Formula & Space group & Theory & Result \\
\hline
NaBiO2 & C2/c & DFT (r2SCAN) & modulus of rigidity 25 GPa; Young's modulus 63 GPa \\
YAgAu$_{2}$Ga$_{2}$ & P-3m1 & DFT (r2SCAN) & modulus of rigidity 31.7 GPa; Young's modulus 85.8 GPa; lateral contraction ratio ν 0.35; crystal density 10.6 g cm⁻³; bulk modulus 90.7 GPa; Ranganathan–Ostoja-Starzewski anisotropy index 0.88 \\
Ru$_4$CeB$_4$ & I4$_1$/acd & DFT (r2SCAN) & modulus of rigidity 136 GPa; Young's modulus 347 GPa; lateral contraction ratio ν 0.28; crystal density 9.27 g cm⁻³; bulk modulus 261 GPa; Ranganathan–Ostoja-Starzewski anisotropy index 0.06 \\
CaPtInSn & Cmc2$_{1}$ & DFT (r2SCAN) & modulus of rigidity 39.4 GPa; Young's modulus 101 GPa; lateral contraction ratio ν 0.28; crystal density 8.60 g cm⁻³; bulk modulus 75.3 GPa; Ranganathan–Ostoja-Starzewski anisotropy index 0.79 \\
AcBrCl$_{2}$ & Pm & r2SCAN+rVV10 & modulus of rigidity 16.6 GPa; Young's modulus 42.4 GPa; lateral contraction ratio ν 0.28; crystal density 5.23 g cm⁻³; bulk modulus 30.7 GPa; Ranganathan–Ostoja-Starzewski anisotropy index 0.71 \\
Ba$_{2}$CaRuO$_{6}$ & Fm-3m & DFT (r2SCAN) & modulus of rigidity 60.2 GPa; Young's modulus 155 GPa; lateral contraction ratio ν 0.29; crystal density 5.85 g cm⁻³; Ranganathan–Ostoja-Starzewski anisotropy index 0.17 \\
La2SnAs & Cmcm & r2SCAN+rVV10 & modulus of rigidity 35 GPa; Young's modulus 89 GPa \\
VWCl$_{6}$ & P-31m & r2SCAN+U+rVV10 & modulus of rigidity 7 GPa; Young's modulus 19 GPa \\